Calculated properties

r2SCAN+rVV10 predicts that TiBiS₂ (P3m1) has a product of resistivity and electron mean free path along the least favourable axis of 17.3 ×10⁻¹⁶ Ω m².

MACE-MPA-0 (machine-learned potential) predicts that Al₃Ti₄ (P6/mmm) has a lowest zone-centre optic mode frequency (negative when imaginary) of 106.2 cm⁻¹.

r2SCAN shifted to the HSE06 gap gives In₃K₂CsF₁₂ (R3̄m) a refractive index n (λ → ∞) of 1.41, an ε_∞ of 1.98, a real refractive index (589 nm) of 1.42, a static electronic birefringence of 0.020, a double refraction for 589 nm light of 0.021 and an Abbe number of 78.

r2SCAN gives NbW2Ir3 (P4/mmm) a ΔE_f of -0.40 eV atom⁻¹.

r2SCAN predicts that Nb₄N₅ (I4/m) (+1.6% biaxial strain in the (001) plane) (remark: without LO-TO splitting) has a highest optical phonon frequency at Γ of 621 cm⁻¹.

PBEsol predicts that substitutional Zr on the Sc site (ZrSc) in ScLaMg₆ (P4/mmm) (1 in 4) has a DOS near E_F (about ±0.4 eV) of 0.561 states/eV per atom.

r2SCAN+D3(BJ) predicts that CCl₃F₃Si (C2/m) has a lowest zone-centre optic mode frequency (negative when imaginary) of 21.27 cm⁻¹.

r2SCAN+rVV10 shifted to the HSE06 gap gives EuPbI₄ (C2/m) a computed offset of the absorption onset above the band gap of 0.58 eV, a direct absorption onset at α = 10 μm⁻¹ of 5.48 eV, a direct absorption coefficient at 589 nm of 0.00 per μm and an ideal PCE at 0.5 μm absorber thickness (direct transitions only) of 4.4 %.

PET-OMat-S (machine-learned potential) predicts that Rh substituting for Si in Hf2Si (I4/mcm) (1 in 8) has a ΔE_sub of 0.83 eV.

r2SCAN predicts that SrNbO2 (R-3m) has a ΔE_f of -2.17 eV atom⁻¹.

r2SCAN gives CoFe₂ (P3̄m1) a magnetic moment per atom of 2.40 μB/atom.

r2SCAN shifted to the HSE06 gap predicts that La₄B₆O₁₅ (C2/c) has a direct absorption onset at α = 1 μm⁻¹ of 6.75 eV, a computed offset of the absorption onset above the band gap of 0.23 eV, a direct absorption onset at α = 10 μm⁻¹ of 7.01 eV, a direct absorption coefficient at 589 nm of 0.00 per μm and an ideal PCE at 0.5 μm absorber thickness (direct transitions only) of 0.0 %.

r2SCAN gives AlIrNiNb (I4̄m2) an ε″ (interband, 0.5 eV) of 16, an ε″ (interband, 0.75 eV) of 18, an ε″ (interband, 1 eV) of 26, an ε″ (interband, 1.25 eV) of 33, an ε″ (interband, 1.5 eV) of 32 and an ε″ (interband, 2 eV) of 29.

r2SCAN predicts that Ag₆Y₅Sr (Cmmm) has a plasma frequency ω_p of 4.24 eV, a √⟨v_F²⟩ of 5.32 ×10⁵ m/s, an electrical resistivity times electron MFP of 15.2 ×10⁻¹⁶ Ω m², a smallest principal plasma frequency of 4.08 eV, an ω_p,max of 4.40 eV and a ρλ product along the best axis of 14.2 ×10⁻¹⁶ Ω m².

HSE12s predicts that CuW₆Ta (P4/mmm) has a computed band gap of 0.00 eV.

HSE06 predicts that AgMgRbTe₂ (I4̄m2) has a computed band gap of 2.33 eV.

r2SCAN+rVV10 gives AlMn₂AgTe₄(201̄) surface (C2) a surface energy of 0.56 J/m2.

r2SCAN gives CdTe (P6₄22) a hole Fröhlich coupling constant of 0.83 and a Fröhlich α for electrons of 0.40.

HSE06 predicts that CuPt-type GaInP₂ has a computed E_g (direct) of 1.54 eV. When it is measured, the band gap is 1.8 eV (CuPt-ordered, 298 K, approximate, spontaneously ordered sample).

r2SCAN with HSE06's shift predicts that glassy Si-N-H (26 at.% N and 11 at.% H, balance Si, 2.630 g/cc) (remark: a learned potential made the glass; this method failed a lab check: refractive index) has an optical constant n at 633 nm of 3.342.

r2SCAN gives Al₃Ir₂NiZrHf₂ (Amm2) a Hf 5d partial density of states at the Fermi level per eV per Hf atom of 0.43, a Zr 4d partial density of states at the Fermi level per eV per Zr atom of 0.50, a Ni 3d partial density of states at the Fermi level per eV per Ni atom of 0.30, an Ir 5d partial density of states at the Fermi level per eV per Ir atom of 0.40 and an Al 3p partial density of states at the Fermi level per eV per Al atom of 0.30.

r2SCAN gives Rh₂HfSc (P4/mmm) a λ at the reflectance dip of 490 nm and a reflectance at the dip minimum of 32 %.

PBEsol gives CoCuPt8 (Cmmm) a magnetic moment per atom of 0.29 μB/atom.

PBEsol predicts that CuCoLu₂O₆ (R3̄) has a magnetic moment per atom of 0.20 μB/atom.

r2SCAN predicts that CuTi₄N₂ (Cmcm) has an ε″ (interband, 0.5 eV) of 47, an ε″ (interband, 0.75 eV) of 51, an ε″ (interband, 1 eV) of 32, an ε″ (interband, 1.25 eV) of 27, an ε″ (interband, 1.5 eV) of 25 and an ε″ (interband, 2 eV) of 19.

r2SCAN gives Y₃FrF₁₀ (Fm3̄m) a vibrational Helmholtz energy A_vib at 50 K of 45 meV per atom, a vibrational Helmholtz energy A_vib at 100 K of 43 meV per atom, a vibrational Helmholtz energy A_vib at 200 K of 30 meV per atom, a vibrational Helmholtz energy A_vib at 298 K of 8 meV per atom, a vibrational Helmholtz energy A_vib at 600 K of -100 meV per atom and a vibrational Helmholtz energy A_vib at 1000 K of -301 meV per atom.

r2SCAN gives RbF (Cmcm) a G of 12 GPa and a Young's modulus of 32 GPa. In the lab, RbF (Fm-3m) shows a shear modulus of 12.7 GPa. In the lab, RbF (NaCl structure, Fm-3m) shows a Young's modulus of 33.35 GPa (polycrystal, 298 K, Voigt-Reuss-Hill average of single-crystal constants, from single-crystal elastic constants).

HSE06 predicts that GaZn₂AgO₄ (I4̄2m) has a computed band gap of 1.65 eV.

r2SCAN gives NbKB₂O₆ (Pmn2₁) an average Bader volume per K atom of 21.9 Å3, an average Bader volume per Nb atom of 9.0 Å3, an average Bader volume per B atom of 1.6 Å3 and an average Bader volume per O atom of 16.9 Å3.

r2SCAN shifted to the HSE06 gap gives Li2NpPuS4 (P2/m) a computed offset of the absorption onset above the band gap of 0.16 eV, a direct absorption onset at α = 10 μm⁻¹ of 1.54 eV, a direct absorption coefficient at 589 nm of 17 per μm and an ideal PCE at 0.5 μm absorber thickness (direct transitions only) of 27.8 %.

r2SCAN+rVV10 with HSE06 band edges predicts that 1L-zirconium diselenide/1L-platinum ditelluride (remark: unreliable, as it has next to no gap; this method failed a lab check: barrier for holes) has a valence band step from the top layer to the bottom layer of 1.168 eV.

r2SCAN predicts that W₆BaBr₁₁Cl₃ (R3) has a G of 5 GPa and a Young's modulus of 13 GPa.